Calculated properties

At the r²SCAN level, amorphous HfO2 with a crystalline Ti3Ir metal gate, with 2 O/nm² at the interface (remark: a learned potential made the glass; this method failed its lab check) shows a metal gate effective work function of 3.632 eV. According to r2SCAN+U, Fe3O8Sr2Y (P4/mmm, no. 123) has a √⟨u²⟩ per Cartesian component for Sr at 298 K of 0.085 Å, a √⟨u²⟩ per Cartesian component for Y at 298 K of 0.067 Å, a √⟨u²⟩ per Cartesian component for Fe at 298 K of 0.064 Å and a √⟨u²⟩ per Cartesian component for O at 298 K of 0.089 Å. According to r²SCAN, BiPt8Sr3 (R3m, no. 160) has an interband part of Im ε(ω) at a photon energy of 3 eV of 14 and an interband part of Im ε(ω) at a photon energy of 5 eV of 6.6. According to HSE, Rb2GeCl4F2 (C2/m) has a calculated direct band gap of 4.51 eV and a calculated band gap with SOC of 4.51 eV.